Q: What does r2SCAN+rVV10 give for Sr2SeS in P4/mmm?
A: The bandgap pressure coefficient α_P is -41.9 meV/GPa, the calculated ∂E_g/∂(ln V) is 2.10 eV, the calculated logarithmic volume derivative of the minimum direct bandgap is 2.10 eV and the B is 50.2 GPa.